Simulation summary

PET-OMat-S (machine-learned potential) gives Ga2S2Se (space group I4_1md, #109) a unit cell volume (Z = 4) of 518.8 Å³.

PET-OMat-S (machine-learned potential) predicts that KRhSe2 (space group R-3m, #166) has a cell volume (hexagonal axes) of 280.8 Å³ and a number of atoms in the cell of 12.

HSE06 gives AuGeTe4 (space group C2/m, #12) a cell volume V (Z = 2) of 323.7 Å³ and a volume per atom of 26.97 Å³.

r2SCAN predicts that V3O7 (space group Cm, #8) has a volume of the unit cell of 440.8 Å³ and a number of formula units Z of 4.

PBE gives BC8 Si a volume of the conventional unit cell (16 atoms) of 296.2 Å³.

r2SCAN+rVV10 gives GaHfF7 (space group P21) a volume of the unit cell of 215.6 Å³, a number of formula units Z of 2 and a volume per atom of 11.98 Å³.

PET-OMat-S (machine-learned potential) gives VWGe4 (space group Pmc2_1, #26) a cell volume V (12 atoms) of 189.9 Å³ and a volume per atom of 15.83 Å³.

r2SCAN gives Sc4HfN5 (space group Immm) a unit cell volume (Z = 2) of 227.8 Å³.